## RbO (011)/TiO₂ (100) (P4₂/mnm)
r2SCAN+rVV10 results
work of separation per unit area: 0.588 J/m²
shortest interatomic distance across the interface: 2.77 Å
interface dipole: -3.70 eV

## Pnma SrY2O4(001) on R-3c AlF3(11-20)
r2SCAN+rVV10 results
work of separation per unit area: 1.58 J/m²
shortest interatomic distance across the interface: 1.79 Å
interface dipole: -2.91 eV

## Pt₂Te₃ (0001)/Ag₃Sn (100)
r2SCAN+rVV10 results
work of separation per unit area: 0.747 J/m²
shortest interatomic distance across the interface: 2.83 Å
contact potential difference: 0.102 eV

## Ba₂CaWO₆ (110)/PbS (100)
r2SCAN+rVV10 results
work of separation per unit area: 1.06 J/m²
shortest interatomic distance across the interface: 2.33 Å
interface dipole: -2.12 eV

## Ca₃GeO (110)/Nd₂O₂S (0001)
r2SCAN+rVV10 results
work of separation per unit area: 1.53 J/m²
shortest interatomic distance across the interface: 2.19 Å
interface dipole: 1.05 eV

## R-3 BaSnF6(01-12) on Fm-3m CaO(100), fit 2
r2SCAN+rVV10 results
work of separation per unit area: 0.402 J/m²
shortest interatomic distance across the interface: 2.24 Å
interface dipole: 0.995 eV

## Fm-3m ThN(100) on Fm-3m HfB12(100)
r2SCAN+rVV10 results
work of separation per unit area: 4.14 J/m²
shortest interatomic distance across the interface: 1.55 Å
contact potential difference: -2.33 eV

## WP₂ (111)/Ba₃As₁₄ (010)
r2SCAN+rVV10 results
remark: this method failed a lab check: work of separation
work of separation per unit area: 1.00 J/m²

## Ag (111)/Hf₅Te₄ (110)
r2SCAN+rVV10 results
work of separation per unit area: 1.30 J/m²
shortest interatomic distance across the interface: 2.89 Å
contact potential difference: 1.04 eV

## I-42d AgGaS2(110) on I-42d AgAlS2(110), fit 2
r2SCAN+rVV10 results
work of separation per unit interface area: 1.30 J/m²
shortest interatomic distance across the interface: 2.25 Å
interface dipole: -0.06 eV

## OsSi (110)/cubic ZnS (110)
r2SCAN+rVV10 results
work of separation per unit area: 1.14 J/m²
shortest interatomic distance across the interface: 2.09 Å
interface dipole: 0.771 eV

## Fm-3m HfO2(111) on Pbam PbZrO3(011)
r2SCAN+rVV10 results
work of separation per unit area: 1.37 J/m²
shortest interatomic distance across the interface: 1.96 Å
interface dipole: 0.08 eV

## Im-3m Na(100) on Fm-3m PrN(100)
r2SCAN+rVV10 results
remark: this method failed a lab check: work of separation
work of separation per unit area: 0.55 J/m²

## HfC (100)/BaNiO₃ (112̄0)
r2SCAN+rVV10 results
remark: this method failed a lab check: work of separation
work of separation per unit area: 1.92 J/m²

## MgO (100)/ScF₃ (100)
r2SCAN+rVV10 results
work of separation per unit area: 0.30 J/m²
shortest interatomic distance across the interface: 2.12 Å
interface dipole: 0.46 eV

## Nb₃Pt (100)/β-W (100)
r2SCAN+rVV10 results
work of separation per unit area: 6.75 J/m²
shortest interatomic distance across the interface: 2.56 Å
contact potential difference: -1.37 eV

## SrHg (110)/V₃B₄ (110)
r2SCAN+rVV10 results
work of separation per unit area: 2.17 J/m²
shortest interatomic distance across the interface: 2.37 Å
contact potential difference: -1.94 eV

## PbO (100)/BaS (100)
r2SCAN+rVV10 results
work of separation per unit area: 0.31 J/m²
shortest interatomic distance across the interface: 3.69 Å
interface dipole: 0.37 eV

## Nb₅Te₄ (110)/rhombohedral Ga₂O₃ (011̄2)
r2SCAN+rVV10 results
remark: this method failed a lab check: work of separation
work of separation per unit area: 0.72 J/m²

## Nb (110)/Mo₂C (010)
r2SCAN+rVV10 results
work of separation per unit area: 4.86 J/m²
shortest interatomic distance across the interface: 2.13 Å
contact potential difference: 0.344 eV

## SnSe₂ (0001)/RbCl (100)
r2SCAN+rVV10 results
work of separation per unit area: 0.21 J/m²
shortest interatomic distance across the interface: 3.65 Å
interface dipole: 0.23 eV

## I-42d CuGaSe2(110) on F-43m TiPtSn(110)
r2SCAN+rVV10 results
work of separation per unit area: 1.63 J/m²
shortest interatomic distance across the interface: 2.52 Å
interface dipole: 0.41 eV

## CeO₂ (111)/RbErO₂ (0001)
r2SCAN+rVV10 results
work of separation per unit area: 0.41 J/m²
shortest interatomic distance across the interface: 2.96 Å
interface dipole: 2.78 eV

## Nb₃Ge (110)/Cu (110), coincidence cell 2
r2SCAN+rVV10 results
work of separation per unit area: 4.09 J/m²
shortest interatomic distance across the interface: 2.58 Å
contact potential difference: -0.832 eV